Calculated properties

Calculations on WV$_{3}$Ta$_{2}$ in R-3m with HSE06 yield a cell volume (hexagonal axes, Z = 3) of 276.4 Å³ and a volume per atom of 15.36 Å³.
With PBE, we obtain for GaNiTi in P6$_{3}$/mmc a unit cell volume of 167.4 Å³ and a number of atoms in the cell of 12.
With PET-OMAD-S (machine-learned potential), we obtain for Ta$_{3}$HfSi$_{4}$ in Pmmm a volume of the conventional unit cell (8 atoms) of 126.7 Å³.
With r2SCAN, we obtain for strontium yttrium tantalate in C2/m a volume of the unit cell of 282.8 Å³ and a number of formula units Z of 2.
With PET-OMAD-S (machine-learned potential), we obtain for InTaS2Se2 in P21/c a cell volume V of 253.7 Å³, a number of formula units Z of 2 and a volume per atom of 21.14 Å³.
With LDA, we obtain for Ag$_{6}$P$_{2}$O$_{6}$SeS in R3 a unit-cell volume (hexagonal axes, Z = 3) of 755.9 Å³ and a volume per atom of 15.75 Å³.
Calculations on InRh$_{3}$C in Pm-3m with r2SCAN yield a unit-cell volume of 68.05 Å³, a number of atoms in the cell of 5 and a volume per atom of 13.61 Å³.
With r2SCAN, we obtain for rock-salt yttrium monosulfide a volume of the conventional unit cell (Z = 4) of 168.5 Å³ and a volume per atom of 21.07 Å³.
Calculations on Ba3Er2Cu2PtO10 in C2/m with r2SCAN yield a conventional cell volume (36 atoms) of 510.5 Å³.
With r2SCAN+rVV10, we obtain for CuSe$_{2}$Cl$_{6}$ in P-1 a unit cell volume (9 atoms) of 230.9 Å³ and a volume per atom of 25.66 Å³.
With r2SCAN, we obtain for PdIn3Sn in C2/m a volume of the unit cell of 486.8 Å³ and a number of formula units Z of 4.
Calculations on Al$_{3}$Zn$_{11}$Ag$_{2}$ in P-6m2 with r2SCAN+rVV10 yield a unit cell volume of 235.8 Å³ and a number of atoms in the cell of 16.
With SevenNet-0+D3(BJ) (machine-learned potential), we obtain for ZrHfGeSiO$_{8}$ in I-4 a volume of the conventional unit cell of 244.0 Å³ and a number of formula units Z of 2.
Calculations on CaBaB$_{2}$O$_{5}$ in C2 with PBEsol yield a cell volume (18 atoms) of 239.9 Å³.
Calculations on Zn2GeTiP4 in No. 82 with PBEsol yield a volume of the unit cell of 323.7 Å³ and a number of formula units Z of 2.
With r2SCAN, we obtain for MgBa$_{2}$Te$_{2}$Cl$_{2}$ in I4/mmm a cell volume (14 atoms) of 509.3 Å³.